Ag₃CoC₆As₆ (P-31m, no. 162) by LDA (remark: doubtful: it relaxed to a cell whose proportions differ from the given one's by over 8%) → conventional cell volume 323.5 Å³, number of atoms in the cell 16, volume per atom 20.22 Å³